Calculated properties

V12MoRu3 (space group P4/mmm) by r2SCAN -> Drude plasma energy ħΩ_p 5.22 eV, root mean square (RMS) electron velocity on the Fermi surface 4.65 ×10⁵ m/s, ρ0λ product 9.41 ×10⁻¹⁶ Ω m², lowest Drude plasma frequency 4.67 eV, ħω_p (max) 5.47 eV, best-axis ρλ 8.52 ×10⁻¹⁶ Ω m²
Ca2LaBi5 (space group I4/mmm) by r²SCAN+rVV10 -> Drude plasma energy ħΩ_p 4.79 eV, root mean square (RMS) electron velocity on the Fermi surface 7.49 ×10⁵ m/s, ρ0λ product 17.5 ×10⁻¹⁶ Ω m², lowest Drude plasma frequency 4.16 eV, ħω_p (max) 5.86 eV, best-axis ρλ 11.9 ×10⁻¹⁶ Ω m²
Al₃Mg₃PdSn₂ (space group #189) by r2SCAN -> Drude plasma energy ħΩ_p 4.54 eV, root mean square (RMS) electron velocity on the Fermi surface 9.33 ×10⁵ m/s, ρ0λ product 23.7 ×10⁻¹⁶ Ω m², lowest Drude plasma frequency 3.78 eV, ħω_p (max) 5.77 eV, best-axis ρλ 15.5 ×10⁻¹⁶ Ω m²
NbSn₃ (space group #44) by r2SCAN -> Drude plasma energy ħΩ_p 4.61 eV, root mean square (RMS) electron velocity on the Fermi surface 6.96 ×10⁵ m/s, ρ0λ product 17.0 ×10⁻¹⁶ Ω m², lowest Drude plasma frequency 3.38 eV, ħω_p (max) 5.31 eV, best-axis ρλ 10.9 ×10⁻¹⁶ Ω m²